Au2 Ca5 Rh2 (space group Cmce)
functional: r²SCAN
energy above the convex hull: 52 meV/atom
cohesive energy of the solid: 3.67 eV/atom
DOS at the Fermi level: 0.42 per eV per atom
γ_bare: 8.82 mJ/(mol K²)
calculated density: 5.98 g/cm^3
DFT+SOC formation energy: -0.536 eV/atom